Simulation summary

Task: estimate the optB88-vdW result for Ag2 Cd1 Ge1 S3 Te1 in Pm (remark: doubtful: it includes the strain energy of another functional's geometry).
Answer: energy difference ΔE with respect to the Cm ordered configuration 5.572 meV per atom